Calculated properties

We ran AMSET without the carriers' screening of phonons (r²SCAN's bands fitted to HSE06's, with spin-orbit coupling) on CaZrN₂ (R3̄m) and found that its AMSET-calculated hole mobility μh at 600 K is 23 cm²/Vs, its AMSET power factor S²σ at optimal hole doping at 600 K is 7.0 μW/(cm K²), its Seebeck coefficient calculated with AMSET at 600 K and a hole concentration of 10¹⁹ cm⁻³ is 320 uV/K, its maximum p-type thermoelectric figure of merit at 600 K (assumed κL) is 0.32, its μh (AMSET, 600 K, second-best axis) is 28 cm²/Vs and its polar optical phonon scattering rate of holes in the pure crystal at 600 K is 132.2 per ps.
We ran AMSET without the carriers' screening of phonons (r²SCAN's bands fitted to HSE06's, with spin-orbit coupling) on HgP₂ (Pna2₁) (temperature: 600, bands: hse06, carriers: holes, doping: 19) and found that its AMSET-calculated hole mobility μh at 600 K is 25 cm²/Vs, its μh (AMSET, 600 K, second-best axis) is 25 cm²/Vs, its Fröhlich scattering fraction for holes in the impurity-free crystal at 600 K is 93 %, its polar optical phonon scattering rate of holes in the pure crystal at 600 K is 102.6 per ps, its AMSET-calculated mobility at 600 K for a hole concentration of 10¹⁹ cm⁻³ is 21 cm²/Vs and its electrical conductivity σ computed with AMSET for 10¹⁹ cm⁻³ hole doping at 600 K is 34 S/cm.